Computed values

crystal  symmetry  method  result
ScSiTe$_3$  #162  HSE06+D3  calculated smallest direct gap 1.668 eV; shear modulus (Hill average) 13.68 GPa; Young's modulus (Hill average) 33.43 GPa; elastic constant C11 76.06 GPa; elastic constant C12 16.08 GPa; elastic constant C13 5.54 GPa
Cd$_2$S$_3$Zn  #186  DFT (r2SCAN)  calculated smallest direct gap 1.762 eV